{"compound": "Ag13In3", "space_group": "Amm2", "method": "HSE06", "unit cell volume (Z = 2) [Å³]": 592.3}
{"compound": "Ca2Pd3As", "space_group": "R-3m", "method": "SevenNet-l3i5 (machine-learned potential)", "cell volume V (hexagonal axes) [Å³]": 347.0, "number of formula units Z": 3}
{"compound": "Ga₃AlSb₄ (gallium aluminum antimonide)", "space_group": "P3m1, #156", "method": "PET-OMAD-S+D3(BJ) (machine-learned potential)", "unit cell volume (8 atoms) [Å³]": 221.1}
{"compound": "Zr₂TaB₆ (zirconium tantalum boride)", "space_group": "P6/mmm, #191", "method": "r2SCAN", "unit cell volume [Å³]": 88.61, "number of atoms in the cell": 9, "volume per atom [Å³]": 9.845}
{"compound": "La₂Ti₂SiO₉", "space_group": "C2/m, #12", "method": "r2SCAN", "conventional cell volume (56 atoms) [Å³]": 698.9}
{"compound": "Hg-Cu compound HgCu", "space_group": "P-6m2, #187", "method": "PET-OMAD-S (machine-learned potential)", "unit cell volume (Z = 1) [Å³]": 32.60}
{"compound": "U₂NpPuS₄ (uranium neptunium plutonium sulfide)", "space_group": "P-1, #2", "method": "r2SCAN", "unit-cell volume [Å³]": 177.0, "number of formula units Z": 1}
{"compound": "Nb₂MnC₂ (niobium manganese carbide)", "space_group": "P4/mbm, #127", "method": "PBE", "conventional cell volume [Å³]": 110.5, "number of atoms in the cell": 10}
{"compound": "Sc3AgO", "space_group": "I4/mcm", "method": "r²SCAN+rVV10", "cell volume V (20 atoms) [Å³]": 334.4, "volume per atom [Å³]": 16.72}
{"compound": "TiO₂ (titanium oxide)", "space_group": "Pnma, #62", "method": "PBE", "unit cell volume [Å³]": 203.9, "number of formula units Z": 4}
{"compound": "Cd₂Al₃GaTe₈ (cadmium aluminum gallium telluride)", "space_group": "C2, #5", "method": "r2SCAN", "cell volume [Å³]": 924.6, "number of formula units Z": 2}
{"compound": "MgSn2S2Se", "space_group": "I4mm", "method": "r2SCAN", "unit cell volume (12 atoms) [Å³]": 291.2}